monoclinic V2Pd6Au in No. 12 by DFT (r2SCAN) -> elastic constant (C11) 263 GPa, elastic constant (C12) 142 GPa, elastic constant (C13) 116 GPa, elastic constant (C22) 220 GPa, elastic constant (C23) 152 GPa, elastic constant (C33) 254 GPa
hübnerite (manganese tungsten oxide), at 600 K by r2SCAN+U -> lattice thermal conductivity within one 100 nm grain (a) 2.4 W/(m K), lattice thermal conductivity within one 100 nm grain (b) 1.7 W/(m K), lattice thermal conductivity within one 100 nm grain (c) 3.5 W/(m K)